Computed values

Cl3 Ge1 H4 Sb1 (P1, no. 1) by HSE06+D3 => total magnetic moment 0.00 μB/formula unit